Simulation summary

[HSE] rhombohedral TiBi2ScO6 in R3, with the lattice vectors of TiBi2FeO6 (remark: doubtful: a missing or small moment may come from starting with too little spin, or none): theoretical energy gap = 0.00 eV
[HSE] Sr8Bi4O17 in Cm: theoretical energy gap = 1.94 eV
[HSE] cubic Gd3Au3Bi4 in I-43d: theoretical energy gap = 0.71 eV
[HSE06+D3] triclinic C8H9NTe in P-1: theoretical energy gap = 2.54 eV
[HSE06+D3(BJ)] monoclinic XeC2O4F2 in C2/m, at p = 6 GPa: theoretical energy gap = 4.42 eV
[HSE] hexagonal Ag3Ni2O4 in P63/mmc: theoretical energy gap = 0.00 eV
[DFT-LDA] monoclinic Li2Tl2STe3 in C2: theoretical energy gap = 0.56 eV
[HSE] rhombohedral InAlO3 in R3c, -3% (10-10) biaxial strain: theoretical energy gap = 4.18 eV
[HSE06+D3] rhombohedral C60 polymer (C) in R-3m: theoretical energy gap = 1.38 eV [measured: C (diamond): band gap = 5.5 eV (indirect, CVD diamond, EELS)]
[r²SCAN] tetragonal MgCu2O4 in I41/a: theoretical energy gap = 0.92 eV
[optPBE-vdW] NbMoSSe3 in P3m1: theoretical energy gap = 0.00 eV
[r²SCAN] orthorhombic VMo5 in Cmmm: theoretical energy gap = 0.00 eV
[HSE] monoclinic MoSb2S in C2/m: theoretical energy gap = 0.00 eV
[r2SCAN+D3(BJ)] trigonal InBi4Se7 in P-3m1: theoretical energy gap = 0.00 eV
[TPSS] cubic MgZrIrIn in F-43m, (1 1 0)-oriented surface, 9.3 Å thin film: theoretical energy gap = 0.00 eV
[r²SCAN] cubic MnCoRhZn in F-43m: theoretical energy gap = 0.00 eV
[HSE] triclinic TbWO4Br in P-1 (remark: 4f levels left out): theoretical energy gap = 3.68 eV
[r2SCAN+D3(BJ)] triclinic C5H5NTe3 in P-1, +2.4% (001) biaxial strain: theoretical energy gap = 0.43 eV
[HSE] monoclinic RbKVSe2S in C2/m: theoretical energy gap = 1.95 eV
[HSE] trigonal CsBiHgCl6 in P312: theoretical energy gap = 4.11 eV
[optB88-vdW] orthorhombic YScPdPt in Amm2, with the lattice vectors of YScPdCu: theoretical energy gap = 0.00 eV
[GGA-PBEsol] orthorhombic MgGe2O5 in Cmcm: theoretical energy gap = 2.45 eV
[HSE] spinel zirconium(IV) nitride: theoretical energy gap = 1.59 eV [measured: Zr3N4 (cubic Th3P4 type, I-43d): band gap = 1.6 eV (direct; spectroscopy combined with theory, soft X-ray spectroscopy)]
[HSE] Li4Ba2InSb3 in P-4m2: theoretical energy gap = 0.00 eV